- Zr4GeSi (space group I422): PBEsol conventional cell volume 229.7 Å³, number of formula units Z 2
- C4Cl4S3 (space group P-1): PET-OMAD-S+D3(BJ) (machine-learned potential) unit-cell volume 418.4 Å³, number of formula units Z 2, volume per atom 19.02 Å³
- white tin (Sn): LDA volume of the conventional unit cell 106.6 Å³, number of atoms in the cell 4
- La3Zn2Hg4 (space group C2/m): PBEsol unit cell volume (18 atoms) 433.8 Å³